With r²SCAN, we obtain for ScMgPtGa (F-43m) a density of states at the Fermi level of 0.45 per eV per atom.
Calculations on Y3Pd2Ga4 (C2/m) with r²SCAN yield a density of states at the Fermi level of 0.49 per eV per atom.
Calculations on Al6Ru5Ge (No. 71) with r²SCAN yield a density of states at the Fermi level of 0.19 per eV per atom.
With r2SCAN+rVV10, we obtain for BiSnLa4Te2 (No. 10) a density of states at the Fermi level of 0.31 per eV per atom.
With r²SCAN, we obtain for ZnHf2N (No. 166) a density of states at the Fermi level of 0.33 per eV per atom.
Calculations on Ba3Mg2Sn9 (Immm) with r²SCAN yield a density of states at the Fermi level of 0.33 per eV per atom.
With r²SCAN, we obtain for Mn2ScYGe2C (No. 8) a density of states at the Fermi level of 0.40 per eV per atom.
With r²SCAN, we obtain for Nb5Sr10O14N5 (No. 12) a density of states at the Fermi level of 0.057 per eV per atom.
With r²SCAN, we obtain for V3Mn8Ga (P3m1) a density of states at the Fermi level of 0.72 per eV per atom.
Calculations on Zn4Pd5Sc (No. 123) with r²SCAN yield a density of states at the Fermi level of 0.29 per eV per atom.
Calculations on Th3P4-type U3As4 with r²SCAN yield a density of states at the Fermi level of 0.45 per eV per atom.
With r²SCAN, we obtain for Zn3Pd2CoHf3 (No. 189) a density of states at the Fermi level of 0.30 per eV per atom.
Calculations on Ra4PoI5 (No. 71) with r2SCAN+rVV10 yield a density of states at the Fermi level of 0.35 per eV per atom.
Calculations on Ag3Pd7 (No. 12) with r²SCAN yield a density of states at the Fermi level of 0.91 per eV per atom.
With r²SCAN, we obtain for Zn5Rh6Ca (No. 71) a density of states at the Fermi level of 0.51 per eV per atom.
Calculations on ScZrSb2 (R-3m) with r2SCAN+rVV10 yield a density of states at the Fermi level of 0.55 per eV per atom.
Calculations on In2Zn2Ti3 (No. 65) with r²SCAN yield a density of states at the Fermi level of 0.47 per eV per atom.
Calculations on Y2Pd4InSi3 (P-4m2) with r²SCAN yield a density of states at the Fermi level of 0.47 per eV per atom.
With r²SCAN, we obtain for AgHf6As2 (No. 189) a density of states at the Fermi level of 0.63 per eV per atom.
Calculations on SrIr4In8 (I4/mmm) with r²SCAN yield a density of states at the Fermi level of 0.52 per eV per atom.
Calculations on TiV6Mo3 (P21/m) with r²SCAN yield a density of states at the Fermi level of 1.03 per eV per atom.
With r²SCAN, we obtain for Sn2PdIrLa (No. 129) a density of states at the Fermi level of 0.45 per eV per atom.
With r2SCAN+rVV10, we obtain for NaCuCrTe3 (P21/m) a density of states at the Fermi level of 0.28 per eV per atom.
Calculations on La6SbSe2S3 (No. 12) with r2SCAN+rVV10 yield a density of states at the Fermi level of 0.46 per eV per atom.